When triclinic Mn₆O₇F₅ (#1) is calculated with r²SCAN+U, the nearest-neighbour Mn–O distance is 1.79 Å and the nearest-neighbour Mn–F distance is 1.93 Å.